DFT results

monoclinic FeOF (iron oxyfluoride) (P2$_{1}$) by hybrid DFT (HSE06) => calculated minimum direct energy gap 3.58 eV
CaH4P2O8 (P-1) by DFT (r2SCAN) => avg. Bader charge (Ca) 1.69 e, avg. Bader charge (H) 0.67 e, avg. Bader charge (P) 3.88 e, avg. Bader charge (O) -1.51 e
cubic FeC$_{4}$PH$_{12}$Br$_{4}$ (F$\bar{4}$3m) by r2SCAN+rVV10 => ratio of bulk modulus to shear modulus 1.73, v$_{l}$ 2.56 km/s, transverse sound velocity 1.46 km/s, average elastic wave velocity v$_{m}$ 1.63 km/s, Debye temperature (Θ$_{D}$) 197 K, minimum lattice thermal conductivity 0.50 W m⁻¹ K⁻¹
orthorhombic Mg$_{2}$PdAu$_{5}$ (Pbam) by DFT (r2SCAN) => avg. Bader charge (Mg) 1.64 e, avg. Bader charge (Pd) -0.39 e, avg. Bader charge (Au) -0.58 e
barium zinc fluoride (010) (Cmc2$_{1}$) on InGaO$_{3}$(11$\bar{2}$0) (P6$_{3}$/mmc) by r2SCAN+rVV10 with HSE06 band edges => valence-band offset (BaZnF$_{4}$ minus InGaO$_{3}$) -2.23 eV, conduction-band offset (BaZnF$_{4}$ minus InGaO$_{3}$) 1.64 eV
silver(001) bonded to Zr-terminated 211 MAX-type zirconium tin carbide (0001) by r2SCAN+rVV10 => work of separation 3.26 J m-2, metal–substrate work of adhesion W$_{a}$ (not exceeding 2σ_metal) 2.59 J m-2, angle of contact 0 degrees, interfacial distance 2.41 Å
orthorhombic CsLa$_{2}$CuSeS$_{3}$ (Cmcm) by r2SCAN+SOC => band gap E$_{g}$ including spin-orbit coupling (r2SCAN) 1.21 eV
tetragonal Ni$_{2}$AgZn (P4/mmm), at 6 GPa by hybrid DFT (HSE06) => wavenumber of the lowest-lying optical phonon at the Brillouin zone centre (negative if imaginary) 142.2 cm⁻¹
trigonal KPbMoF$_{6}$ (P$\bar{3}$1c) by hybrid DFT (HSE06) => calculated band gap 3.60 eV
RhAsS (Pmn21) by r2SCAN+SOC => band gap E$_{g}$ including spin-orbit coupling (r2SCAN) 0.24 eV; vs experiment: RhAsS (phase not stated): band gap = 1.2 eV
Sr2Ag4AuZn3 (P-4m2) by DFT (r2SCAN) => volume 22.1 Å^3/atom
monoclinic Tb(SO$_{4}$)(OH) (P2$_{1}$/c) by hybrid DFT (HSE06) (remark: 4f levels left out) => calculated minimum direct energy gap 7.57 eV
Cs3AuO (P63/mmc), neutral Cs vacancy, 30-atom cell by DFT (r2SCAN) => average displacement of first-nearest-neighbor atoms away from the defect site 0.257 Å, largest host-atom relaxation distance 0.406 Å
triclinic SrSc$_{2}$(SeO$_{3}$)$_{4}$ (P$\bar{1}$) by r2SCAN shifted to the HSE06 gap => principal refractive index at 589 nm (25° from b) 1.79, n(589 nm) at 22° from c 1.88, refractive index at 589 nm in a direction 18° from the a axis 1.92
hexagonal FeB$_{2}$ (iron diboride) (P6/mmm) by DFT (LDA) => wavenumber of the lowest-lying optical phonon at the Brillouin zone centre (negative if imaginary) 317.0 cm⁻¹
orthorhombic BaSr$_{3}$Mg$_{4}$Ag$_{4}$ (Amm2) by PET-OMat-S (machine-learned potential) => volume 29.6 Å^3/atom